Computed values

hybrid DFT (HSE06) predicts that a slab model of the (100) surface of PtPdZn$_{4}$ (thickness: approx. 8 Å, indexing: ordered cell) has a density of states N(E) averaged over approximately E$_{F}$ ± 0.2 eV of 0.259 states/eV per atom.
r2SCAN+rVV10 gives a hexagonal C(0001)/cubic VN(100) junction a work of separation (WoS) of 0.510 J/m^2, a d$_{min}$ (film–substrate) of 3.25 Å and a ΔΦ (C relative to VN) of 0.317 eV.
DFT (r2SCAN) gives CaGe(PO$_{4}$)$_{2}$ [C2/c] a pressure derivative of the band gap of 59.0 meV/GPa, a calculated band gap volume deformation potential of -4.85 eV and a K of 82.2 GPa.
a learned potential predicts that Al$_{16.7}$Si$_{14.5}$Sc$_{5.9}$O$_{62.9}$ glass has a density ρ of 2.723 g/cm³, a number density of 77.003 atoms/nm³ and a mean cation coordination number of 4.416.
DFT (r2SCAN) predicts that the (100) surface of WCr5 [C2/m] (8.6 Å film) has a density of states N(E) averaged over approximately E$_{F}$ ± 0.2 eV of 0.844 states/eV per atom.
DFT (r2SCAN) predicts that ordered Cr$_{2}$Se$_{1.5}$S$_{1.5}$ [R3] (T = 300 K) has a κ$_{L}$,a of 10 W/m-K, a κ$_{lat}$ (b axis) of 10 W/m-K and a LTC along the c-axis of 6.9 W/m-K.
DFT (r2SCAN) predicts that ordered W$_{0.5}$Mo$_{0.5}$Mn$_{2}$ [F-43m] has an interband contribution to ε$_{2}$ at 3 eV of 24 and an interband contribution to ε$_{2}$ at 5 eV of 13.
DFT (r2SCAN) gives Au$_{2}$Al [Cmc2$_{1}$] an interband contribution to ε$_{2}$ at 0.5 eV of 66, an interband contribution to ε$_{2}$ at 0.75 eV of 62, an interband contribution to ε$_{2}$ at 1 eV of 57, an interband contribution to ε$_{2}$ at 1.25 eV of 66, an interband contribution to ε$_{2}$ at 1.5 eV of 55 and an interband contribution to ε$_{2}$ at 2 eV of 34.